DFT (r2SCAN) predicts that ScMnGe [#62] has a bulk resistivity times mean free path along the axis where the product is largest of 58.1 ×10⁻¹⁶ Ω m². DFT (r2SCAN) gives Y$_{2}$AuGa$_{3}$ [#69] a plasma frequency of 3.76 eV, an rms Fermi velocity ⟨v_F²⟩^(1/2) of 5.04 ×10⁵ m/s, a ρ$_{0λ}$ product of 18.9 ×10⁻¹⁶ Ω m², a minimum plasma frequency of 3.01 eV, a max. plasma freq. of 4.78 eV and a resistivity scaling figure of merit ρλ for the best axis of 12.1 ×10⁻¹⁶ Ω m². DFT (r2SCAN) predicts that Pd4CuIn [C2/m] has an In 5p PDOS per atom integrated over occupied states of 2.1 and a centroid of the occupied In 5p PDOS (E$_{F}$ = 0) of -3.71 eV. GW (G0W0@r²SCAN) gives Zr$_{3}$O$_{3}$N$_{2}$ [#36] a calculated smallest direct band-gap energy E$_{g}$,dir of 4.45 eV, a quasiparticle renormalization factor Z at the VBM of 0.77, a Z$_{CBM}$ of 0.79, a calculated SOC-corrected band gap of 4.37 eV and a calculated direct band gap with SOC of 4.45 eV.